According to r²SCAN+rVV10, Sc5Bi4Se (I4/mmm) has a formation enthalpy of -1.02 eV atom⁻¹.